First-principles data

Crystal & Space group & Case & Method & Remark & Result \\
\hline
InAsS$_{3}$ & Pnma, No. 62 & As on the In site (As$_{In}$) & r²SCAN+rVV10 with HSE06 band edges & further charges may be stable & zero phonon line (electron capture at charge +1) 1.10 eV; relaxation energy (electron capture at charge +1) 0.35 eV; mean phonon energy (electron capture at charge +1) 32 meV; lower bound on the Huang Rhys factor (electron capture at charge +1) 11.0; classical barrier to nonradiative capture (electron capture at charge +1) 0.39 eV; emission peak if radiative (electron capture at charge +1) 0.74 eV \\
La2MgZnTe5 & Cmc21 & La vacancy, site 4a at 0 0.11 0 & r²SCAN+rVV10 with HSE06 band edges & further charges may be stable & zero phonon line (electron capture at charge -2) 0.78 eV; relaxation energy (electron capture at charge -2) 0.20 eV; mean phonon energy (electron capture at charge -2) 17 meV; lower bound on the Huang Rhys factor (electron capture at charge -2) 11.4; classical barrier to nonradiative capture (electron capture at charge -2) 0.44 eV; emission peak if radiative (electron capture at charge -2) 0.58 eV \\
strontium zirconium trioxide (SrZrO$_{3}$) & Pnma, No. 62 & Zr on the Sr site (Zr$_{Sr}$) & r²SCAN with HSE06 band edges & further charges may be stable & zero phonon line (hole capture at charge +1) 4.74 eV; mean phonon energy (hole capture at charge +1) 56 meV; lower bound on the Huang Rhys factor (hole capture at charge +1) 19.2; classical barrier to nonradiative capture (hole capture at charge +1) 3.10 eV; emission peak if radiative (hole capture at charge +1) 3.66 eV \\
Nb$_{2}$OF$_{8}$ & P2/c, No. 13 & vacant F site (Va$_{F}$), 4g site at (0.46, 0.1, 0.08) & r²SCAN+rVV10 with HSE06 band edges & - & zero phonon line (hole capture at charge 0) 4.74 eV; relaxation energy (hole capture at charge 0) 0.75 eV; mean phonon energy (hole capture at charge 0) 64 meV; lower bound on the Huang Rhys factor (hole capture at charge 0) 11.8; classical barrier to nonradiative capture (hole capture at charge 0) 5.30 eV; emission peak if radiative (hole capture at charge 0) 3.99 eV \\
ZrO2 & P42/nmc & interstitial Al & r²SCAN with HSE06 band edges & further charges may be stable & zero phonon line (hole capture at charge +2) 4.86 eV; relaxation energy (hole capture at charge +2) 1.02 eV; mean phonon energy (hole capture at charge +2) 71 meV; lower bound on the Huang Rhys factor (hole capture at charge +2) 14.3; classical barrier to nonradiative capture (hole capture at charge +2) 3.61 eV; emission peak if radiative (hole capture at charge +2) 3.84 eV \\
β-hafnium molybdate & - & C-for-O substitution (C$_{O}$), Wyckoff position 8f (0.15, 0.16, 0.94) & r²SCAN with HSE06 band edges & further charges may be stable & zero phonon line (hole capture at charge +3) 2.26 eV; relaxation energy (hole capture at charge +3) 1.19 eV; emission peak if radiative (hole capture at charge +3) 1.08 eV; emission width at 300 K (hole capture at charge +3) 0.80 eV \\
Ba$_{6}$SrZrB$_{6}$O$_{18}$ & R$\bar{3}$, No. 148 & Ni-for-Zr substitution (Ni$_{Zr}$) & r²SCAN with HSE06 band edges & further charges may be stable & zero phonon line (electron capture at charge -1) 3.83 eV; relaxation energy (electron capture at charge -1) 1.05 eV; mean phonon energy (electron capture at charge -1) 78 meV; lower bound on the Huang Rhys factor (electron capture at charge -1) 13.4; classical barrier to nonradiative capture (electron capture at charge -1) 1.84 eV; emission peak if radiative (electron capture at charge -1) 2.78 eV \\
Li2Mg2(SO4)3 & Pbcn & Zn on Li's site & r²SCAN with HSE06 band edges & further charges may be stable & zero phonon line (hole capture at charge -1) 5.20 eV; relaxation energy (hole capture at charge -1) 1.68 eV; mean phonon energy (hole capture at charge -1) 49 meV; lower bound on the Huang Rhys factor (hole capture at charge -1) 34.2; classical barrier to nonradiative capture (hole capture at charge -1) 1.84 eV; emission peak if radiative (hole capture at charge -1) 3.52 eV \\
molybdic anhydride (MoO$_{3}$) & P6$_{3}$/m, No. 176 & interstitial Cu (Cu$_{i}$) & r²SCAN with HSE06 band edges & further charges may be stable & zero phonon line (electron capture at charge +2) 2.90 eV; relaxation energy (electron capture at charge +2) 0.52 eV; mean phonon energy (electron capture at charge +2) 86 meV; lower bound on the Huang Rhys factor (electron capture at charge +2) 6.1; classical barrier to nonradiative capture (electron capture at charge +2) 2.72 eV; emission peak if radiative (electron capture at charge +2) 2.38 eV \\
zircon-type scandium orthovanadate & - & interstitial H (H$_{i}$) & hybrid DFT (HSE06) & further charges may be stable & zero phonon line (hole capture at charge 0) 3.10 eV; relaxation energy (hole capture at charge 0) 1.29 eV; mean phonon energy (hole capture at charge 0) 86 meV; lower bound on the Huang Rhys factor (hole capture at charge 0) 14.9; classical barrier to nonradiative capture (hole capture at charge 0) 0.63 eV; emission peak if radiative (hole capture at charge 0) 1.81 eV \\
SnCd$_{2}$GeP$_{4}$ & I$\bar{4}$, No. 82 & vacant Sn site (Va$_{Sn}$) & r²SCAN with HSE06 band edges & further charges may be stable & zero phonon line (electron capture at charge +2) 1.00 eV; relaxation energy (electron capture at charge +2) 0.49 eV; mean phonon energy (electron capture at charge +2) 18 meV; lower bound on the Huang Rhys factor (electron capture at charge +2) 27.9; classical barrier to nonradiative capture (electron capture at charge +2) 0.13 eV; emission peak if radiative (electron capture at charge +2) 0.50 eV \\
CsAsSe$_{2}$ & Pbca, No. 61 & Ni-for-As substitution (Ni$_{As}$) & r²SCAN+rVV10 with HSE06 band edges & - & zero phonon line (electron capture at charge 0) 1.47 eV; relaxation energy (electron capture at charge 0) 0.33 eV; mean phonon energy (electron capture at charge 0) 15 meV; lower bound on the Huang Rhys factor (electron capture at charge 0) 21.5; classical barrier to nonradiative capture (electron capture at charge 0) 0.99 eV; emission peak if radiative (electron capture at charge 0) 1.14 eV \\
Al$_{3}$O$_{3}$N & R$\bar{3}$m, No. 166 & Mg-for-Al substitution (Mg$_{Al}$), 3a site at (0, 0, 0) & r²SCAN with HSE06 band edges & further charges may be stable & zero phonon line (electron capture at charge 0) 4.55 eV; relaxation energy (electron capture at charge 0) 1.31 eV; mean phonon energy (electron capture at charge 0) 79 meV; lower bound on the Huang Rhys factor (electron capture at charge 0) 16.6; classical barrier to nonradiative capture (electron capture at charge 0) 2.01 eV; emission peak if radiative (electron capture at charge 0) 3.24 eV \\
lanthanum pyrosilicate (La$_{2}$Si$_{2}$O$_{7}$) & C2/m, No. 12 & O self-interstitial (O$_{i}$) & r²SCAN with HSE06 band edges & - & zero phonon line (electron capture at charge -1) 3.26 eV \\
monocalcium gallate (CaGa$_{2}$O$_{4}$) & Pna2$_{1}$, No. 33 & Ca on the Ga site (Ca$_{Ga}$), 4a site at (0.15, 0.24, 0.35) & r²SCAN with HSE06 band edges & - & zero phonon line (electron capture at charge 0) 3.05 eV; relaxation energy (electron capture at charge 0) 1.40 eV; mean phonon energy (electron capture at charge 0) 55 meV; lower bound on the Huang Rhys factor (electron capture at charge 0) 25.3; classical barrier to nonradiative capture (electron capture at charge 0) 0.49 eV; emission peak if radiative (electron capture at charge 0) 1.65 eV \\
chalcopyrite silver indium disulfide & I$\bar{4}$2d, No. 122 & In on the S site (In$_{S}$) & r²SCAN with HSE06 band edges & further charges may be stable & zero phonon line (hole capture at charge 0) 1.12 eV; relaxation energy (hole capture at charge 0) 0.23 eV; mean phonon energy (hole capture at charge 0) 18 meV; classical barrier to nonradiative capture (hole capture at charge 0) 0.86 eV; emission peak if radiative (hole capture at charge 0) 0.89 eV; emission width at 300 K (hole capture at charge 0) 0.26 eV \\
SnSrS$_{3}$ & Pnma, No. 62 & S self-interstitial (S$_{i}$) & r²SCAN with HSE06 band edges & - & zero phonon line (electron capture at charge +2) 0.88 eV; classical barrier to nonradiative capture (electron capture at charge +2) 0.00 eV \\
aragonite CaCO3 & Pnma & interstitial Cu & r²SCAN with HSE06 band edges & further charges may be stable & zero phonon line (electron capture at charge +2) 4.83 eV; relaxation energy (electron capture at charge +2) 1.66 eV; mean phonon energy (electron capture at charge +2) 69 meV; classical barrier to nonradiative capture (electron capture at charge +2) 1.52 eV; emission peak if radiative (electron capture at charge +2) 3.18 eV; emission width at 300 K (electron capture at charge +2) 0.85 eV \\
CdP2 & Pna21 & S on P's site, site 4a at 0.01 0.73 0.15 & r²SCAN with HSE06 band edges & - & zero phonon line (hole capture at charge 0) 1.41 eV; relaxation energy (hole capture at charge 0) 0.50 eV; mean phonon energy (hole capture at charge 0) 22 meV; lower bound on the Huang Rhys factor (hole capture at charge 0) 22.9; classical barrier to nonradiative capture (hole capture at charge 0) 0.42 eV; emission peak if radiative (hole capture at charge 0) 0.91 eV \\
w-aluminium nitride & - & interstitial Ag (Ag$_{i}$) & r²SCAN with HSE06 band edges & - & zero phonon line (hole capture at charge 0) 4.37 eV; relaxation energy (hole capture at charge 0) 1.37 eV; mean phonon energy (hole capture at charge 0) 61 meV; classical barrier to nonradiative capture (hole capture at charge 0) 1.64 eV; emission peak if radiative (hole capture at charge 0) 3.00 eV; emission width at 300 K (hole capture at charge 0) 0.75 eV \\
pre-perovskite PbTiO3 & I4/m & F on O's site, site 8h at 0.26 0.55 0 & r²SCAN with HSE06 band edges & further charges may be stable & zero phonon line (hole capture at charge 0) 2.93 eV; relaxation energy (hole capture at charge 0) 0.77 eV; mean phonon energy (hole capture at charge 0) 79 meV; lower bound on the Huang Rhys factor (hole capture at charge 0) 9.8; classical barrier to nonradiative capture (hole capture at charge 0) 1.50 eV; emission peak if radiative (hole capture at charge 0) 2.16 eV \\
LaV$_{2}$O$_{9}$I & Pbcm, No. 57 & Si-for-vanadium substitution (Si$_{V}$), 4c position, (x, y, z) = (0.47, 0.25, 0) & r²SCAN with HSE06 band edges & further charges may be stable & zero phonon line (electron capture at charge 0) 2.56 eV; relaxation energy (electron capture at charge 0) 0.89 eV; mean phonon energy (electron capture at charge 0) 62 meV; lower bound on the Huang Rhys factor (electron capture at charge 0) 14.4; classical barrier to nonradiative capture (electron capture at charge 0) 0.78 eV; emission peak if radiative (electron capture at charge 0) 1.67 eV \\
MgPdPt2O6 & Cmmm & interstitial O & r²SCAN with HSE06 band edges & - & zero phonon line (electron capture at charge +1) 1.72 eV; relaxation energy (electron capture at charge +1) 0.83 eV; emission peak if radiative (electron capture at charge +1) 0.90 eV; emission width at 300 K (electron capture at charge +1) 0.49 eV \\
PdCa$_{2}$O$_{4}$ & Pbam, No. 55 & vacant Ca site (Va$_{Ca}$) & r²SCAN with HSE06 band edges & - & zero phonon line (electron capture at charge -1) 1.47 eV; relaxation energy (electron capture at charge -1) 0.47 eV; mean phonon energy (electron capture at charge -1) 63 meV; lower bound on the Huang Rhys factor (electron capture at charge -1) 7.4; classical barrier to nonradiative capture (electron capture at charge -1) 0.54 eV; emission peak if radiative (electron capture at charge -1) 1.00 eV \\
PtZnF$_{6}$ & R$\bar{3}$, No. 148 & S-for-F substitution (S$_{F}$) & r²SCAN with HSE06 band edges & - & zero phonon line (hole capture at charge -1) 3.48 eV; relaxation energy (hole capture at charge -1) 0.59 eV; mean phonon energy (hole capture at charge -1) 36 meV; lower bound on the Huang Rhys factor (hole capture at charge -1) 16.5; classical barrier to nonradiative capture (hole capture at charge -1) 3.51 eV; emission peak if radiative (hole capture at charge -1) 2.89 eV \\
Sr$_{6}$YAlB$_{6}$O$_{18}$ & R$\bar{3}$, No. 148 & La-for-Sr substitution (La$_{Sr}$) & r²SCAN with HSE06 band edges & further charges may be stable & zero phonon line (hole capture at charge -1) 5.60 eV; relaxation energy (hole capture at charge -1) 1.96 eV; mean phonon energy (hole capture at charge -1) 85 meV; lower bound on the Huang Rhys factor (hole capture at charge -1) 23.0; classical barrier to nonradiative capture (hole capture at charge -1) 1.69 eV; emission peak if radiative (hole capture at charge -1) 3.64 eV \\
YScO3 & P63cm & Y vacancy, site 4b at 1/3 2/3 0.04 & r²SCAN with HSE06 band edges & - & zero phonon line (electron capture at charge -2) 3.12 eV; relaxation energy (electron capture at charge -2) 1.21 eV; mean phonon energy (electron capture at charge -2) 54 meV; lower bound on the Huang Rhys factor (electron capture at charge -2) 22.3; classical barrier to nonradiative capture (electron capture at charge -2) 0.76 eV; emission peak if radiative (electron capture at charge -2) 1.91 eV \\
SiS2 & P21/c & Ti on Si's site & r²SCAN+rVV10 with HSE06 band edges & - & zero phonon line (hole capture at charge -1) 3.02 eV; relaxation energy (hole capture at charge -1) 0.34 eV; mean phonon energy (hole capture at charge -1) 49 meV; lower bound on the Huang Rhys factor (hole capture at charge -1) 7.1; classical barrier to nonradiative capture (hole capture at charge -1) 5.19 eV; emission peak if radiative (hole capture at charge -1) 2.67 eV \\
zinc pyroarsenate (Zn$_{2}$As$_{2}$O$_{7}$) & C2/c, No. 15 & Mo-for-As substitution (Mo$_{As}$), Wyckoff position 8f (0.07, 0.48, 0.87) & r²SCAN with HSE06 band edges & - & zero phonon line (hole capture at charge 0) 3.20 eV; relaxation energy (hole capture at charge 0) 0.93 eV; mean phonon energy (hole capture at charge 0) 82 meV; lower bound on the Huang Rhys factor (hole capture at charge 0) 11.3; classical barrier to nonradiative capture (hole capture at charge 0) 1.40 eV; emission peak if radiative (hole capture at charge 0) 2.28 eV \\
tungstia (WO$_{3}$) & P2$_{1}$/c, No. 14 & interstitial Ru (Ru$_{i}$) & DD-RSH-CAM & - & zero phonon line (hole capture at charge +3) 2.41 eV; relaxation energy (hole capture at charge +3) 1.22 eV; mean phonon energy (hole capture at charge +3) 70 meV; lower bound on the Huang Rhys factor (hole capture at charge +3) 17.4; classical barrier to nonradiative capture (hole capture at charge +3) 0.29 eV; emission peak if radiative (hole capture at charge +3) 1.20 eV \\
ScAgS$_{2}$ & P$\bar{3}$m1, No. 164 & vacant S site (Va$_{S}$) & r²SCAN with HSE06 band edges & further charges may be stable & zero phonon line (hole capture at charge +1) 1.03 eV; relaxation energy (hole capture at charge +1) 0.62 eV; mean phonon energy (hole capture at charge +1) 17 meV; lower bound on the Huang Rhys factor (hole capture at charge +1) 36.9; classical barrier to nonradiative capture (hole capture at charge +1) 0.07 eV \\
LN-type zinc tin trioxide & - & Li-for-Zn substitution (Li$_{Zn}$) & r²SCAN with HSE06 band edges & - & zero phonon line (electron capture at charge 0) 2.35 eV; relaxation energy (electron capture at charge 0) 1.11 eV; mean phonon energy (electron capture at charge 0) 49 meV; lower bound on the Huang Rhys factor (electron capture at charge 0) 22.5; classical barrier to nonradiative capture (electron capture at charge 0) 0.35 eV; emission peak if radiative (electron capture at charge 0) 1.24 eV \\